Simulation summary

Within r²SCAN+rVV10, PbPtO₂ (space group Pccm) is found to have a cell volume V of 243.5 Å³, a number of atoms in the cell of 16 and a volume per atom of 15.22 Å³. triclinic CoNi$_2$Cs$_2$Se$_4$ (space group #2) was studied in HSE, where its cell volume V equals 260.3 Å³ and its number of formula units Z equals 1.